When intermetallic La₂CdIn₅ (I4/mmm) is calculated with r²SCAN+rVV10, the average volume per atom is 26 Å³ per atom.
We ran PBEsol on AgB (P-3m1) and found that its average volume per atom is 12 Å³ per atom.
When LiCuInAlTe2S2 (P1) is calculated with r²SCAN+SOC, the average volume per atom is 25 Å³ per atom.
When Sr4CaS5 (I4/mmm) is calculated with r²SCAN+rVV10, the average volume per atom is 26 Å³ per atom.
When Ta₄SiC₂P (P6̄m2) is calculated with PET-OMat-S (machine-learned potential), the average volume per atom is 14 Å³ per atom.
We ran PBEsol on GaSbTeO₆ (P312) and found that its average volume per atom is 15 Å³ per atom.
When RuCs₂P₄O₁₃ (P1̄) is calculated with r2SCAN, the average volume per atom is 16 Å³ per atom.
When Ga8N2AsP3Sb2 (C2) is calculated with r2SCAN, the average volume per atom is 20 Å³ per atom.
We ran PBEsol on zirconium indium nitride (Zr₅In₂N₃) (R3̄m) and found that its average volume per atom is 16 Å³ per atom.
We ran PBEsol on WHfCSi (R3m) (at 10 GPa) and found that its average volume per atom is 13 Å³ per atom.
We ran r²SCAN+rVV10 on TiTeSe4 (P2/m) and found that its average volume per atom is 25 Å³ per atom.
We ran r²SCAN+D3(BJ) on GeC (P3m1) and found that its average volume per atom is 12 Å³ per atom.